Calculated properties

When Sc2Rh5P2 in P4/mmm, no. 123 is calculated with r2SCAN, the reflectivity at 450 nm is 56 %, the reflectivity at 550 nm is 54 %, the reflectivity at 633 nm is 64 % and the reflectivity at 650 nm is 64 %.
When Sc4Ni2CuAg in R-3m is calculated with r2SCAN, the reflectivity at 450 nm is 36 %, the reflectivity at 550 nm is 41 %, the reflectivity at 633 nm is 37 % and the reflectivity at 650 nm is 37 %.
When PtCu5Zn4 in C2/m, no. 12 is calculated with r2SCAN, the reflectivity at 450 nm is 52 %, the reflectivity at 550 nm is 64 %, the reflectivity at 633 nm is 77 % and the reflectivity at 650 nm is 79 %.
We ran r2SCAN on Sc2Pt5Ga in Pbam, no. 55 and found that its reflectivity at 450 nm is 60 %, its reflectivity at 550 nm is 60 %, its reflectivity at 633 nm is 59 % and its reflectivity at 650 nm is 59 %.